First-principles data

At the HSE06+SOC level, electron transport in AlAsO3 (No. 148) shows a Seebeck coefficient at room temperature and a carrier concentration of 1e+18 cm⁻³ of -686 μV K⁻¹, a Seebeck coefficient at room temperature and a carrier concentration of 1e+19 cm⁻³ of -488 μV K⁻¹, a Seebeck coefficient at room temperature and a carrier concentration of 1e+20 cm⁻³ of -291 μV K⁻¹ and a Seebeck coefficient at room temperature and a carrier concentration of 1e+21 cm⁻³ of -104 μV K⁻¹.
According to r²SCAN, the Be13Gd (1 1 0) surface (No. 226) (Be-terminated, with 2 Be beneath) has an outward relaxation of surface Be atoms relative to the slab center of -0.19 Å.
According to r²SCAN+rVV10 shifted to the HSE06 gap, C12H14CoF2N2O8 (No. 12) has a long-wavelength limit of the optical refractive index n∞ of 1.67, a high-frequency dielectric constant of 2.79, a refractive index at 589 nm of 1.70, a static electronic birefringence of 0.290, a birefringence at 589 nm of 0.318 and an Abbe number Vd of 34.
At the r²SCAN level, ZrMoMn4 (F-43m) shows a cell volume per atom of 15.2 Å3/atom.
According to r²SCAN+rVV10, MnNi2O6 (No. 162) has a highest zone-center phonon frequency of the computed cell of 651.6 cm-1 and a largest on-site spin moment of 2.622 μB.
According to r²SCAN, As2Sn2Te5 (No. 8) has a ΔEf of -0.06 eV per atom.
According to r²SCAN+rVV10, Ni3C (10-14) on a Rb2PtCl6 (100) substrate has a minimum distance across the interface d_min of 2.26 Å and an interface dipole Δ of 0.61 eV.
At the r²SCAN+SOC level, hole transport in Ba2F5O8Si2Y3 (No. 32) (remark: The holes are so heavy that they may hop rather than move in bands, which the calculation assumes) shows a (S²σ/τ)_max at room temperature of 7.2 ×10¹⁰ W/(m K² s), a (S²σ/τ)_max at T = 600 K of 7.0 ×10¹⁰ W/(m K² s) and a (S²σ/τ)_max at T = 900 K of 7.3 ×10¹⁰ W/(m K² s).